- SrLaON (space group R3m), at 300 K: r2SCAN phononic part of the thermal conductivity for heat flow along the crystallographic a axis 6.4 W/m-K, lattice thermal conductivity along the b axis 6.4 W/m-K, phonon thermal conductivity parallel to c 4.4 W/m-K
- Sr3Hg2 (space group P4/mbm): r2SCAN 11 component of the elastic stiffness tensor in Voigt notation 33.0 GPa, 12 component of the elastic stiffness tensor in Voigt notation 20.2 GPa, 13 component of the elastic stiffness tensor in Voigt notation 23.2 GPa, 33 component of the elastic stiffness tensor in Voigt notation 30.4 GPa, 44 component of the elastic stiffness tensor in Voigt notation 13.2 GPa, 66 component of the elastic stiffness tensor in Voigt notation 8.1 GPa